DFT results

[r²SCAN] Ca3 Pd1 [Pnma]: density = 2.99 g/cm³, energy above competing phases = 0 meV/atom, cohesive energy = 3.01 eV/atom, states at Fermi level = 0.59 per eV per atom
[r²SCAN] Sc4AsTe3 [I4/mmm]: resistivity times mean free path along worst axis = 60.4 ×10⁻¹⁶ Ω m²
[r²SCAN] Hf3Ti2In [Cmmm]: plasma frequency = 2.36 eV, rms Fermi velocity = 2.59 ×10⁵ m/s, resistivity times mean free path = 24.3 ×10⁻¹⁶ Ω m², lowest plasma frequency = 1.82 eV, highest plasma frequency = 2.65 eV, resistivity times mean free path along best axis = 20.3 ×10⁻¹⁶ Ω m²
[r²SCAN] Ag1 Cu1 Zn4 [P4/mmm]: mean Bader basin volume (Cu) = 12.8 Å³, mean Bader basin volume (Ag) = 17.6 Å³, mean Bader basin volume (Zn) = 13.4 Å³